{"compound": "Zr2Sn2C", "space_group": "R-3m, #166", "method": "r²SCAN", "cell volume V (hexagonal axes) [Å³]": 297.1, "number of atoms in the cell": 15, "volume per atom [Å³]": 19.81}
{"compound": "CsSmGeSe4", "space_group": "P2_12_12_1, #19", "method": "r2SCAN+rVV10", "cell volume (28 atoms) [Å³]": 867.2}
{"compound": "K2U3SnS8", "space_group": "R3m, #160", "method": "r2SCAN+rVV10", "unit cell volume (hexagonal axes, 42 atoms) [Å³]": 1294}
{"compound": "Ga6PAs3Sb2", "space_group": "P-4m2", "method": "PBEsol", "conventional cell volume (Z = 1) [Å³]": 288.7}
{"compound": "inverse weberite MnFeF5·2H2O", "method": "r2SCAN+U", "volume of the conventional unit cell [Å³]": 549.6, "number of atoms in the cell": 52}
{"compound": "FrMgSb", "space_group": "P6_3/mmc, #194", "method": "r²SCAN", "unit cell volume [Å³]": 255.2, "number of formula units Z": 2}
{"compound": "zinc-blende gallium(III) antimonide", "space_group": "F-43m, #216", "method": "AM05", "unit cell volume (8 atoms) [Å³]": 230.2, "volume per atom [Å³]": 28.77}
{"compound": "Pd4Au5", "space_group": "I4/mmm, #139", "method": "EAM (force field)", "volume of the unit cell (Z = 2) [Å³]": 287.3, "volume per atom [Å³]": 15.96}
{"compound": "Mg3Hg3Zn2O8", "space_group": "P4mm, #99", "method": "r²SCAN", "unit cell volume [Å³]": 188.0, "number of formula units Z": 1, "volume per atom [Å³]": 11.75}
{"compound": "Na2SeO4 (disodium selenate)", "space_group": "I-42m, #121", "method": "PBEsol", "unit cell volume (14 atoms) [Å³]": 247.6}
{"compound": "Ba2CuGe2O7", "space_group": "P-42_1m, #113", "method": "HSE06", "conventional cell volume (Z = 2) [Å³]": 394.1}
{"compound": "CaHgPH", "space_group": "P63mc", "method": "r²SCAN", "unit cell volume (Z = 2) [Å³]": 151.4}
{"compound": "Ba2ZnMoO6", "space_group": "Fm-3m", "method": "PBE", "volume of the conventional unit cell (Z = 4) [Å³]": 553.3}
{"compound": "Ga3P3Se2S10", "space_group": "P1, #1", "method": "r2SCAN+rVV10", "cell volume (18 atoms) [Å³]": 408.4}
{"compound": "RuPd2NiSi4", "space_group": "Pm", "method": "PET-MAD-S 1.6 (machine-learned potential)", "unit cell volume (Z = 1) [Å³]": 109.4, "volume per atom [Å³]": 13.67}
{"compound": "rock-salt zirconium(III) nitride", "method": "PET-MAD-S 1.6 (machine-learned potential)", "cell volume [Å³]": 97.33, "number of atoms in the cell": 8}
{"compound": "TiNiAl4", "space_group": "I2_12_12_1, #24", "method": "SevenNet-0 (machine-learned potential)", "volume of the unit cell [Å³]": 712.3, "number of formula units Z": 8, "volume per atom [Å³]": 14.84}
{"compound": "6H-cadmium diiodide", "space_group": "P-3m1, #164", "method": "LDA", "cell volume [Å³]": 289.4, "number of formula units Z": 3}
{"compound": "Cs4Ni3IrO8", "space_group": "Amm2", "method": "r²SCAN", "conventional cell volume [Å³]": 721.6, "number of atoms in the cell": 32}
{"compound": "CrSiTe3 (chromium silicon tritelluride)", "space_group": "R-3, #148", "method": "r²SCAN", "cell volume (hexagonal axes, 30 atoms) [Å³]": 882.6, "volume per atom [Å³]": 29.42}
{"compound": "K2SnBr6 (potassium hexabromostannate(IV))", "space_group": "Pc, #7", "method": "r2SCAN+rVV10", "cell volume V [Å³]": 629.3, "number of formula units Z": 2, "volume per atom [Å³]": 34.96}
{"compound": "hexagonal titanium diboride", "method": "B3LYP", "unit-cell volume [Å³]": 25.71, "number of formula units Z": 1}
{"compound": "La2RuIrO7", "space_group": "Imma, #74", "method": "SCAN", "cell volume [Å³]": 573.3, "number of atoms in the cell": 44, "volume per atom [Å³]": 13.03}
{"compound": "Rb3YBi2S6", "space_group": "C2/m", "method": "r2SCAN+rVV10", "volume of the unit cell (24 atoms) [Å³]": 669.6}
{"compound": "Ca3MgAu4", "space_group": "P4/mmm, #123", "method": "r²SCAN", "unit-cell volume [Å³]": 175.9, "number of formula units Z": 1, "volume per atom [Å³]": 21.99}
{"compound": "Zr2VAs2", "space_group": "P4/nmm, #129", "method": "r2SCAN+rVV10", "volume of the conventional unit cell [Å³]": 178.1, "number of formula units Z": 2, "volume per atom [Å³]": 17.81}
{"compound": "Sr4Sb2N", "space_group": "I4/mmm, #139", "method": "r²SCAN", "cell volume V (Z = 2) [Å³]": 439.6, "volume per atom [Å³]": 31.40}
{"compound": "TiFeSb4", "space_group": "I422", "method": "SevenNet-l3i5 (machine-learned potential)", "volume of the conventional unit cell (Z = 2) [Å³]": 243.3}
{"compound": "La2Sc2HfZrPt4", "space_group": "C222, #21", "method": "rev-vdW-DF2", "unit cell volume [Å³]": 456.2, "number of formula units Z": 2, "volume per atom [Å³]": 22.81}
{"compound": "Mg3RhAu2", "space_group": "P4/mmm", "method": "r²SCAN", "volume of the conventional unit cell [Å³]": 99.06, "number of atoms in the cell": 6}
{"compound": "antifluorite diberyllium carbide", "method": "PET-MAD-S 1.6 (machine-learned potential)", "cell volume V [Å³]": 80.97, "number of formula units Z": 4}
{"compound": "InSiPS2", "space_group": "P2", "method": "r2SCAN+rVV10", "unit cell volume (Z = 16) [Å³]": 1886}